| compound | symmetry | system | method | remark | result | experimental value |
|---|---|---|---|---|---|---|
| tetragonal FeCuSb | P4/nmm, no. 129 | - | r²SCAN | - | highest mode slope 3.5 cm-1/GPa; highest mode Gruneisen parameter 1.52; least Gruneisen parameter of modes from 50 cm-1 1.4; bulk modulus 106 GPa | - |
| K2Sn3Cl8 | C2/m | - | r2SCAN+rVV10 | - | mean electron mass 0.96 m_e | - |
| rhombohedral YAuS₂ | R3̄m, no. 166 | Cr at the Y position (Cr_{Y}) | DD-RSH-CAM | - | transition level above valence band (0/-1) 1.91 eV | - |
| orthorhombic CaTaNb₂O₈ | Cmmm, no. 65 | - | r²SCAN | - | field gradient Vzz (Ca) 2.54 ×10²¹ V/m²; field gradient's asymmetry (Ca) 0.15; quadrupole coupling size (Ca) 2.50 MHz; highest NQR line (Ca) 0.535 MHz; field gradient Vzz (Ta) 11.5 ×10²¹ V/m² | - |
| orthorhombic YCoAl₃ | Pnma, no. 62 | - | r²SCAN | - | reflectance (450 nm) 49 %; reflectance (550 nm) 45 %; reflectance (633 nm) 41 %; reflectance (650 nm) 41 % | - |
| orthorhombic Mg₄InSn₃ | Pmmm, no. 47 | - | r²SCAN | - | wavelength (dip in reflectance) 720 nm; reflectance (dip in reflectance) 62 % | - |
| Fm3̄m TiN(100) deposited on P6₃/mmc Ru(101̄0) | - | - | r2SCAN+rVV10 | - | work of separation 3.09 J/m²; shortest distance across 2.13 Å; contact potential -2.07 eV | - |
| cubic KIrIn₃ | Pm3̄m, no. 221 | - | r²SCAN | - | interband ε2 (0.5 eV) 2.5; interband ε2 (0.75 eV) 1.9; interband ε2 (1 eV) 1.6; interband ε2 (1.25 eV) 0.71; interband ε2 (1.5 eV) 3.8; interband ε2 (2 eV) 14 | - |
| tetragonal Zr₆CoRh | I4/mmm, no. 139 | - | r2SCAN+SOC | - | spin magnetisation 0.10 T | - |
| tetragonal SrAu₂S₂ | I4₁/amd, no. 141 | - | r2SCAN+rVV10 shifted to the HSE06 gap | - | refractive index at long wavelengths 2.58; electronic permittivity 6.65; refractive index at 589 nm 2.81; birefringence at long wavelengths 0.043; birefringence at 589 nm 0.005; onset of direct absorption at 1 per μm 2.46 eV | - |
| P-4m2 AlGaAs2(001) [zincblende (100)] on F-43m AlAs(100), fit 2 | - | - | r2SCAN+rVV10 with dielectric-dependent hybrid r2SCAN band edges | not checked against measurements | valence offset (film less substrate) 0.34 eV; conduction offset (film less substrate) -0.05 eV | - |
| trigonal AgPbInCl₆ | P3̄1c, no. 163 | - | r2SCAN+rVV10 | - | field gradient Vzz (Ag) 1.29 ×10²¹ V/m²; field gradient's asymmetry (Ag) 0.00; field gradient Vzz (Pb) 1.70 ×10²¹ V/m²; field gradient's asymmetry (Pb) 0.00; field gradient Vzz (In) 0.043 ×10²¹ V/m²; field gradient's asymmetry (In) 0.00 | - |
| rock-salt SrS | - | - | r2SCAN and r2SCAN+rVV10 | - | electronic permittivity 4.29; ionic permittivity 5.89; refractive index 2.07; birefringence 0.000; reflectance below the gap 0.122; electronic polarisability 6.80 Å³ per formula unit | electronic permittivity 4.4 (rock-salt), refractive index 2.11 (at 590 nm) |
| tetragonal ordered BaHf₀.₅Ti₀.₅O₃ | P4mm, no. 99 | antisite Hf on the Ba sublattice (Hf_{Ba}), growth conditions giving the lowest defect formation energy | r2SCAN with HSE06 band edges | further charges may be stable | formation energy with Fermi level at valence band top (charge +2) -4.21 eV | - |
| trigonal RbAuGa₂Br₈ | P3̄, no. 147 | - | r2SCAN+rVV10 | - | energy above hull 50 meV/atom; cohesive energy 2.84 eV/atom; density 4.74 g/cm³; formation energy with spin-orbit coupling -0.947 eV/atom | - |
| trigonal ordered CuGa₀.₅Al₀.₅O₂ | P3̄m1, no. 164 | Cu vacancy (V_{Cu}), growth conditions giving the lowest defect formation energy | r2SCAN with HSE06 band edges | - | formation energy with Fermi level at valence band top (charge 0) 1.84 eV; formation energy with Fermi level at valence band top (charge -1) 1.99 eV | - |